DFT results

BeZn2SSe2 (space group Imm2, no. 44); HSE06; conventional cell volume: 239.1 Å³; number of atoms in the cell: 12; volume per atom: 19.93 Å³
B2 TaW; r2SCAN; conventional cell volume: 33.58 Å³; number of formula units Z: 1; volume per atom: 16.79 Å³
SrCaAgSb (space group F-43m); PBEsol; conventional cell volume (16 atoms): 445.8 Å³
In3Sn5 (space group Pmmm); r2SCAN; conventional cell volume (Z = 1): 215.8 Å³
ZrTaC2 (space group R-3m, no. 166); MACE-MPA-0 (machine-learned potential); conventional cell volume (hexagonal axes, 12 atoms): 144.2 Å³; volume per atom: 12.01 Å³
Lu2In (space group P6_3/mmc, no. 194); PBE; conventional cell volume (6 atoms): 158.8 Å³
TlGaPAs (space group R3m); PBE; conventional cell volume (hexagonal axes): 316.7 Å³; number of formula units Z: 3; volume per atom: 26.39 Å³
WTe (space group P63/m); r2SCAN+rVV10; conventional cell volume (Z = 6): 327.2 Å³
BaCaSi (space group Pnma, no. 62); r2SCAN; conventional cell volume: 397.0 Å³; number of formula units Z: 4
SnSiS2Te2 (space group P2_1, no. 4); BEEF-vdW; conventional cell volume: 433.4 Å³; number of formula units Z: 2
Mg3ZnS4 (space group P-43m, no. 215); r2SCAN+rVV10; conventional cell volume: 173.6 Å³; number of atoms in the cell: 8; volume per atom: 21.70 Å³
NbTaAl10 (space group P312, no. 149); PBEsol; conventional cell volume: 192.5 Å³; number of formula units Z: 1
In2GaAlN4 (space group Pm); PBE; conventional cell volume: 107.5 Å³; number of formula units Z: 1
Rb2ZnCl4 (space group I4/mmm); HSE06; conventional cell volume: 407.3 Å³; number of formula units Z: 2
BeAg2SnS4 (space group I-42m, no. 121); PET-MAD-S 1.6 (machine-learned potential); conventional cell volume (16 atoms): 338.5 Å³; volume per atom: 21.15 Å³
Zr2Cr3Fe (space group Amm2); r2SCAN; conventional cell volume: 387.6 Å³; number of atoms in the cell: 24; volume per atom: 16.15 Å³
Hf2MnCo (space group I4mm, no. 107); PBEsol; conventional cell volume: 478.1 Å³; number of atoms in the cell: 32; volume per atom: 14.94 Å³
In3GaAlP2As3 (space group Cm, no. 8); PBEsol; conventional cell volume: 495.1 Å³; number of atoms in the cell: 20
Mg3As2 (space group Pn-3m, no. 224); PET-OMat-S (machine-learned potential); conventional cell volume (Z = 2): 240.7 Å³; volume per atom: 24.07 Å³
NaZn(OH)3 (space group P42bc); r2SCAN; conventional cell volume: 607.4 Å³; number of formula units Z: 8
SnMgO2 (space group P4mm, no. 99); LDA; conventional cell volume: 65.70 Å³; number of atoms in the cell: 4
WPt2Co (space group Cmcm, no. 63); SevenNet-l3i5 (machine-learned potential); conventional cell volume: 229.9 Å³; number of atoms in the cell: 16
VMo3S8 (space group Imm2, no. 44); optB88-vdW; conventional cell volume (24 atoms): 437.3 Å³
K5NaS3 (space group P-62m); LDA; conventional cell volume (9 atoms): 268.2 Å³
Cu3BrCl2 (space group Cmc2_1, no. 36); r2SCAN+rVV10; conventional cell volume (24 atoms): 477.6 Å³
Fe3NiP4 (space group Pm, no. 6); PET-OMAD-S (machine-learned potential); conventional cell volume: 89.38 Å³; number of atoms in the cell: 8
tetragonal ThAs2; PBEsol; conventional cell volume (Z = 2): 139.8 Å³
In3Ga (space group Pm-3m, no. 221); PET-OMat-S (machine-learned potential); conventional cell volume: 101.0 Å³; number of atoms in the cell: 4
NbGe2 (space group I4/mmm, no. 139); r2SCAN; conventional cell volume (6 atoms): 97.56 Å³
ThZn4 (space group I4/mmm); r2SCAN+rVV10; conventional cell volume: 182.4 Å³; number of formula units Z: 2
Pb4Cd2O4Br3Cl (space group P1, no. 1); r2SCAN+rVV10; conventional cell volume: 315.3 Å³; number of formula units Z: 1
Sn3Si2Ge5 (space group R3m); PBE; conventional cell volume (hexagonal axes): 800.6 Å³; number of atoms in the cell: 30; volume per atom: 26.69 Å³